First-principles data

compound, space group, system, method, remark, result
C₁₆H₁₀CdCl₂N₁₀S₂, P1̄, -, HSE06 hybrid DFT, -, "theoretical smallest direct band-gap energy E_g,dir 3.83 eV; bandgap calculated with spin–orbit coupling (SOC) 3.73 eV"
MgHf₂Sn, P4/mmm, -, OFR2, -, E_f -0.19 eV atom⁻¹
LiRuP₂O₆, R3, -, SevenNet-l3i5 (machine-learned potential), doubtful: it relaxed to a cell whose proportions differ from the given one's by over 8%, volume per atom 20.5 Å³/atom
C₁₄H₁₈N₁₂NiO₈, P1̄, -, r2SCAN+rVV10, -, stiffness coefficient c11 25.4 GPa; stiffness coefficient c12 19.3 GPa; stiffness coefficient c13 13.6 GPa; stiffness coefficient c22 38.8 GPa; stiffness coefficient c23 5.2 GPa; stiffness coefficient c33 23.9 GPa
YZrPd6, P4/mmm, -, r2SCAN meta-GGA, -, D(E_F) 0.19 per eV per atom
RbMgH₂F, P4/mmm, "+2.25% strain along [110], no Poisson relaxation", PBEsol+D4, -, softest optical mode frequency at q = 0 (negative if unstable) 145.0 cm-1; average electronic part of the relative permittivity 3.140; orientationally averaged refractive index in the long-wavelength limit 1.772
C28H22Cd3O20P4, P-1, -, r2SCAN+rVV10, -, effective hole mass along a direction 4° from the a axis 2.8 m0; effective hole mass at 4 degrees from the direction perpendicular to the a–c plane 11 m0
AgMg₂InSe₄, I4̄2m, point defect v(Ag), r2SCAN+rVV10 with HSE06 band edges, further charges may be stable, N_unpaired (q = 0) 1; N_unpaired (q = -1) 0.00
ordered Hg₀.₅Cd₀.₅S, Pnma, -, r2SCAN+rVV10, -, electric field gradient V_zz at Cd 10.9 ×10²¹ V/m²; asymmetry parameter of the electric field gradient at Cd 0.29
NaLiV2S4, P-3m1, -, GGA-PBEsol, -, softest optical mode frequency at q = 0 (negative if unstable) 67.60 cm-1
"Si(001) with a GdSi overlayer, with interfacial B", -, -, r2SCAN meta-GGA, -, γ_int 0.86 J/m^2
Sr₄EuCl₁₀, I4/mmm, -, r2SCAN+U, -, Curie transition temperature 0.73 K; magnetic transition temperature (MFA) 1.7 K; T_CW 1.7 K; spin-wave bandwidth 0.24 meV
Ti(IO₃)₄ (titanium(IV) iodate), P1̄, -, r2SCAN+rVV10, -, E_f -0.84 eV atom⁻¹
Sr₂CaF₇, C2/m, -, r2SCAN meta-GGA, -, m_h* 10 m0; E(VB) − E(VB−1) in the spin channel of the valence-band maximum 0.04 eV
Bi₂WO₆ (bismuth tungstate), Pca2₁, -, r2SCAN meta-GGA, -, phonon frequency ω of the mode with the highest Raman intensity 801 cm-1; percentage contribution of the strongest mode to the total integrated Raman intensity 13; absolute Raman scattering efficiency of the strongest line 510 ×10⁻⁹ per cm per sr; spectrally integrated Raman efficiency (all bands) 3900 ×10⁻⁹ per cm per sr; average high-frequency dielectric constant ε_∞ 5.68
NbV4W5, P4/mmm, -, r2SCAN meta-GGA, -, volume per atom 14.9 Å³/atom